Simulation summary

| crystal | symmetry | method | result |
|---|---|---|---|
| GeSbF5 | P1 | r2SCAN + spin-orbit coupling | SOC-induced valence-band spin splitting 0.00 meV; SOC-induced conduction-band spin splitting 180 meV |
| Sr2Nb2O7 | Cmcm | r2SCAN + spin-orbit coupling | SOC-induced valence-band spin splitting 0.00 meV; spin-splitting parameter α of the valence band 0.00 eV Å; SOC-induced conduction-band spin splitting 0.00 meV; spin-splitting coefficient α_CB 0.00 eV Å |
| C15H10BrFO | P-1 | r2SCAN + spin-orbit coupling | SOC-induced valence-band spin splitting 0.00 meV; spin-splitting parameter α of the valence band 0.00 eV Å; SOC-induced conduction-band spin splitting 0.00 meV; spin-splitting coefficient α_CB 0.00 eV Å |
| Tl2TiI2Br4 | I4/mmm | r2SCAN + spin-orbit coupling | SOC-induced valence-band spin splitting 0.00 meV; spin-splitting parameter α of the valence band 0.00 eV Å; SOC-induced conduction-band spin splitting 0.00 meV; spin-splitting coefficient α_CB 0.00 eV Å |